Calculated properties

hybrid DFT (HSE06) gives amorphous Ge18As9Te59.9Se13.1 (remark: a learned potential made the glass) a computed gap without tail states of 1.42 eV.